Computed values

Formula & Symmetry & Method & Result \\
\hline
CuPN2 & I-42d & r2SCANh & unit cell volume 152.0 Å³; number of atoms in the cell 16; volume per atom 9.503 Å³ \\
ScBiAl2O6 & P42/mcm & GGA-PBEsol & unit cell volume (Z = 2) 201.2 Å³ \\
Li$_5$AuCu$_4$ & Cmmm, #65 & PET-OMat-S (machine-learned potential) & volume of the conventional unit cell (Z = 2) 269.7 Å³; volume per atom 13.49 Å³ \\
AsOF & P2$_1$, #4 & rVV10 & unit-cell volume 97.85 Å³; number of atoms in the cell 6; volume per atom 16.31 Å³ \\
WV$_4$C$_5$ & P$\bar{6}$m2, #187 & MACE-MPA-0 (machine-learned potential) & unit cell volume 96.11 Å³; number of atoms in the cell 10 \\
RbAgSiF$_6$ & P312, #149 & SevenNet-0+D3(BJ) (machine-learned potential) & volume of the conventional unit cell (9 atoms) 154.8 Å³ \\
GdReN3 & P63/mmc & r²SCAN & unit cell volume (Z = 2) 131.3 Å³ \\
Tb4RhIn & F-43m & r²SCAN & conventional cell volume (96 atoms) 2540 Å³ \\
Rb$_4$Ac$_3$PuS$_8$ & R$\bar{3}$m, #166 & r2SCAN+rVV10 & unit cell volume (hexagonal axes, Z = 3) 1512 Å³ \\
MoGeC2 & P3m1 & PET-MAD-S 1.6 (machine-learned potential) & unit cell volume 99.20 Å³; number of atoms in the cell 8 \\
Sn$_2$MgO$_2$Cl$_2$ & C2/m, #12 & rVV10 & unit cell volume (14 atoms) 281.0 Å³ \\
Hg$_2$SeTe & R3m, #160 & PET-MAD-S 1.6+D3(BJ) (machine-learned potential) & volume of the unit cell (hexagonal axes, 12 atoms) 384.6 Å³ \\
Ba$_2$Bi$_2$O$_2$Te$_2$S & C2/m, #12 & r²SCAN & unit-cell volume 515.4 Å³; number of formula units Z 2; volume per atom 28.63 Å³ \\
Ac$_3$Pt$_4$Ge$_4$ & Immm, #71 & r²SCAN & cell volume (Z = 2) 500.3 Å³ \\
VPtTe$_4$ & P2/m, #10 & PBE+D3(BJ) & unit cell volume 148.2 Å³; number of atoms in the cell 6 \\
trirutile-type Bi$_2$MgO$_6$ & - & r2SCANh & conventional cell volume (Z = 2) 225.5 Å³ \\
WAg$_3$ & Pmmm, #47 & EAM (force field) & volume of the conventional unit cell (4 atoms) 69.26 Å³ \\
Pt$_2$AgGa & Fmmm, #69 & r2SCAN+D3(BJ)-ATM & unit cell volume (16 atoms) 243.5 Å³ \\
ZnAlBO$_4$ & I$\bar{4}$, #82 & LDA+U & cell volume (14 atoms) 133.1 Å³; volume per atom 9.509 Å³ \\
Pd$_2$PtAu & R$\bar{3}$m, #166 & r²SCAN & unit cell volume (hexagonal axes) 187.7 Å³; number of atoms in the cell 12 \\
AuIn$_2$SbTe$_2$ & I$\bar{4}$m2, #119 & rVV10 & cell volume V 427.4 Å³; number of formula units Z 2 \\
rock-salt TiN & - & r²SCAN & cell volume V (Z = 4) 75.84 Å³ \\
WAu$_7$ & I4/mmm, #139 & PET-OMat-S (machine-learned potential) & unit-cell volume (16 atoms) 282.8 Å³; volume per atom 17.67 Å³ \\
Mn$_3$O$_2$F$_2$ & C2/m, #12 & r2SCAN+U & unit cell volume (Z = 2) 178.9 Å³; volume per atom 12.78 Å³ \\